First-principles data

r²SCAN with HSE06 band edges predicts that V5Si3/Ge(100) has an n-SBH of 0.565 eV and a p-SBH of 0.0872 eV.